First-principles data

Q: What does r²SCAN give for NaPrCd2S4 in P-3m1?
A: The unit cell volume (Z = 1) is 202.2 Å³.

Task: estimate the PBEsol result for Ba3Al2Pb2 in Immm, no. 71.
Answer: unit cell volume (Z = 2) 498.9 Å³ and volume per atom 35.63 Å³

Task: estimate the r²SCAN+rVV10 result for CsRbIn2Sb2Te2 in P-1, no. 2.
Answer: cell volume (16 atoms) 638.1 Å³ and volume per atom 39.88 Å³

Task: estimate the CHGNet 0.3.0 (machine-learned potential) result for Cr2GeO4F2 in Pnma (remark: not the ground state).
Answer: unit cell volume (36 atoms) 419.8 Å³